DFT results

Calculations on TaTi3V4Si4 (space group I4mm) with DFT (PBEsol) yield a unit cell volume of 341.3 Å³, a number of atoms in the cell of 24 and a volume per atom of 14.22 Å³.
With vdW-DF2, we obtain for CuPd (space group P-6m2) a unit cell volume of 30.66 Å³ and a number of formula units Z of 1.
Calculations on KSrVF6 (space group P-31c) with r2SCAN+U yield a unit cell volume (Z = 2) of 310.0 Å³.
With PET-OMat-S (machine-learned potential), we obtain for Ag2HgSnS4 (space group I-42m) a unit cell volume of 406.1 Å³ and a number of formula units Z of 2.